DFT results

Crystal, Symmetry, Theory, Result
hafnium palladium platinum germanide Hf4PdPt3Ge4, P-43m, PET-MAD-S 1.6 (machine-learned potential), unit-cell volume 228.7 Å³; number of atoms in the cell 12; volume per atom 19.06 Å³
Hf-Pt-Au compound HfPt2Au, I4/mmm, HISS+SOC, unit-cell volume (Z = 2) 131.4 Å³; volume per atom 16.42 Å³
Ag3Br2I, I4/mmm, GFN1-xTB (tight binding), unit-cell volume 317.6 Å³; number of formula units Z 2
rutile tellurium(IV) oxide, -, DFT-r2SCAN, unit-cell volume 86.82 Å³; number of atoms in the cell 6; volume per atom 14.47 Å³
PbGd2Se4, P2/m, DFT-r2SCAN, unit-cell volume (7 atoms) 213.8 Å³; volume per atom 30.54 Å³
Ba-Ni compound Ba2Ni3, P-3m1, DFT-r2SCAN, unit-cell volume (5 atoms) 139.1 Å³
strontium zinc oxide Sr2ZnO3, P-3m1, SevenNet-0+D3(BJ) (machine-learned potential), unit-cell volume 86.28 Å³; number of formula units Z 1
SrRh2Ga2, I4/mmm, DFT-r2SCAN, unit-cell volume 192.4 Å³; number of formula units Z 2; volume per atom 19.24 Å³
magnesium thioaluminate (MgAl2S4), P-42c, DFT-r2SCAN, unit-cell volume (14 atoms) 406.4 Å³
magnesium beryllium hafnium oxide MgBeHfO4, Pnma, DFT-r2SCAN, unit-cell volume 298.8 Å³; number of atoms in the cell 28
Cu4Mg2SiGeS8, Pm, DFT-PBEsol, unit-cell volume 297.9 Å³; number of formula units Z 1
calcium zinc molybdenum oxide CaZnMo2O8, I-4, MACE-MPA-0 (machine-learned potential), unit-cell volume 302.8 Å³; number of atoms in the cell 24
Sc3AsS2, Immm, DFT-r2SCAN, unit-cell volume 223.8 Å³; number of atoms in the cell 12
anti-Ruddlesden-Popper Sr4Sb2O, -, DFT-PBE, unit-cell volume 436.1 Å³; number of atoms in the cell 14; volume per atom 31.15 Å³
magnesium chloride hydroxide (Mg(OH)Cl), P63mc, rev-vdW-DF2, unit-cell volume 102.6 Å³; number of atoms in the cell 8; volume per atom 12.82 Å³
Sn24Ge7O37(SeO3), P1, r2SCANh, unit-cell volume (72 atoms) 1210 Å³
Ge4Sn2Te3Se3, C2/m, PET-OMat-S (machine-learned potential), unit-cell volume 657.7 Å³; number of formula units Z 2; volume per atom 27.40 Å³
Hf-Ru-Cu compound HfRu2Cu, P4/mmm, DFT-r2SCAN, unit-cell volume 58.27 Å³; number of atoms in the cell 4
CdI2-type silicon(IV) sulfide, P-3m1, HSE06+D3, unit-cell volume (3 atoms) 51.51 Å³; volume per atom 17.17 Å³
cubic perovskite rubidium trifluorocadmate, -, r2SCAN+D3(BJ), unit-cell volume 85.24 Å³; number of formula units Z 1
Ag-Ga-Al compound Ag2GaAl, R3m, DFT-r2SCAN, unit-cell volume (hexagonal axes) 200.8 Å³; number of formula units Z 3
gallium scandium oxide GaScO3, R3, optB88-vdW, unit-cell volume (hexagonal axes) 340.5 Å³; number of formula units Z 6; volume per atom 11.35 Å³
cubic barium lead oxide, Pm-3m, PET-OMat-S (machine-learned potential), unit-cell volume 82.41 Å³; number of atoms in the cell 5; volume per atom 16.48 Å³
In3GaSe4, Pm, PBE+D3(BJ), unit-cell volume 446.2 Å³; number of formula units Z 2